DFT results

r2SCAN with spin–orbit coupling run on monoclinic indium monoselenide, electrons finished: highest power factor over relaxation time (300 K) = 21 ×10¹⁰ W/(m K² s), highest power factor over relaxation time (600 K) = 63 ×10¹⁰ W/(m K² s), highest power factor over relaxation time (900 K) = 110 ×10¹⁰ W/(m K² s)